Computed values

1. AsBr₄Li (space group C2/m): PBE+D3 theoretical lowest direct bandgap 2.186 eV
2. AlCs₂F₄H (space group P4/mmm): DFT (r2SCAN) magnetic moment 0.00 μB per atom
3. O₆TiV₂ (space group P4₂/mnm): DFT (r2SCAN) mass density 4.54 g/cm^3, cohesive energy (E_coh) 6.28 eV atom⁻¹
4. Ga₃GdNiZn (space group Cmcm): DFT (r2SCAN) magnetic moment 0.00 μB per atom
5. double perovskite Ca₂MnO₆W: r2SCAN+U mass density 5.72 g/cm^3, energy relative to competing phases -18 meV/atom
6. BaCu₄S₃ (space group P4/mmm): DFT (r2SCAN) magnetic moment 0.00 μB per atom
7. antifluorite lithium sulfide (space group Fm3̄m), under +3% shear between [110] and [001]: DFT-PBEsol longitudinal acoustic velocity (polycrystalline average) 7.170 km/s, polycrystalline transverse sound velocity 4.458 km/s, Debye temperature ΘD from the average sound velocity 592.3 K
8. vanadium antimonate (VSbO₄) (space group Cc): DFT (r2SCAN) mass density 5.26 g/cm^3, cohesive energy (E_coh) 5.14 eV atom⁻¹ [experiment: VSbO4 (P42/mnm): density = 5980 kg/m³]
9. Au₂Lu (space group I4/mmm): DFT (LDA) lowest zone-centre optic mode frequency (negative when imaginary) 94.29 cm⁻¹
10. HfLuO₆Ta (space group Pc): DFT (r2SCAN) volume 11.7 Å³/atom
11. Ca₅Ga₃ (space group I4/mcm): DFT (r2SCAN) hyperbolic bandwidth 0.00 eV, CIELAB chroma C*ab 5, L* colour parameter 82, a* (+ red, − green) -5, CIE 1976 colour parameter b* -3, lowest principal plasma energy 2.27 eV
12. NbW₄ (space group R3̄m): PET-OMAD-S (machine-learned potential) (remark: without LO-TO splitting) highest-frequency Γ mode without LO–TO splitting 230 cm⁻¹
13. F₁₂Mn₂Pd₂Rb₃ (space group Cmmm): r2SCAN+U magnetic moment 0.00 μB per atom
14. Na2BeH4 (space group Fddd): DFT (r2SCAN) mass density 1.26 g/cm^3, energy relative to competing phases 18 meV/atom, cohesive energy (E_coh) 2.47 eV atom⁻¹
15. δ-Al₃Pd₂ (space group P3̄m1): DFT (r2SCAN) ρ0 × λ (∥ c) 20.10 10⁻¹⁶ Ω m²
16. Ta6C5Si, (100) film, about 10 Å thick ({110} on the underlying cubic axes), with Mo for the outermost Ta: DFT (r2SCAN) DOS near EF (about ±0.2 eV) 0.323 states/eV per atom
17. ordered Ba₀.₅Sr₀.₅Si₂ (space group P6/mmm): DFT (r2SCAN) lowest principal plasma energy 2.88 eV, solar absorption efficiency of a flat surface 40 %, plasmonic quality factor −ε1/ε2 at 555 nm 0.22, reflectance at 555 nm 49 %, visible light transmittance of a film 10 nm thick 66 %, polarised reflectance contrast ΔR at 555 nm 39 points
18. ordered ZnS₀.₇₅Se₀.₂₅ (space group P4̄3m): PET-OMat-S (machine-learned potential) volume 21.0 Å³/atom
19. PaPS (space group Cmmm), no spin: r2SCAN+rVV10 heat of formation -1.55 eV atom⁻¹
20. CoO2 (space group Pa-3): DFT (r2SCAN) modulus of rigidity (G) 183 GPa, modulus of elasticity in tension 456 GPa
21. F₆HfPb (space group Cmme): DFT (r2SCAN) magnetic moment 0.00 μB per atom
22. AlN₂Y (space group P3m1): GW (G0W0 from PBEsol) theoretical electronic band gap 2.71 eV
23. Cu₂Ge₂Th, slab model of the (100) surface, slab thickness of about 8 Å, surface indexed in the ordered cell: rev-vdW-DF2 DOS near EF (about ±0.2 eV) 0.512 states/eV per atom
24. LiRbSe (space group P4/nmm): DFT-PBEsol bulk modulus 24 GPa
25. SnSi5 (space group I-4m2), +1.5% biaxial strain in the (001) plane: LAK E(ε) − E(0) 5.019 meV/atom, mean in-plane normal stress in the tension-positive convention 2.329 GPa
26. CRh₃Th (space group Pm3̄m): DFT (r2SCAN) solar absorption efficiency of a flat surface 54 %, plasmonic quality factor −ε1/ε2 at 633 nm 0.00, reflectance at 633 nm 41 %, visible light transmittance of a film 10 nm thick 26 %
27. F₇Ga₂Li (space group C222): DFT (r2SCAN) mass density 3.84 g/cm^3, energy relative to competing phases 25 meV/atom, cohesive energy (E_coh) 4.28 eV atom⁻¹
28. ordered Ta₀.₅Nb₀.₅Mo (space group Fm3̄m): DFT (r2SCAN) Debye temperature ΘD from the average sound velocity 341.1 K
29. Al₂C₂HfZr₃ (space group P3m1): DFT-PBE DOS near EF (about ±0.2 eV) 0.324 states/eV per atom
30. B₆CuS₃ (space group R3̄): DFT-PBE theoretical electronic band gap 0.46 eV
31. AcF₄Na (space group P3): DFT (r2SCAN) magnetic moment 0.00 μB per atom
32. hexagonal phosphorus pentoxide: r2SCAN+D4 mass density 2.44 g/cm^3, energy relative to competing phases 59 meV/atom [experiment: density = 2.3 g/cm³ (H-form)]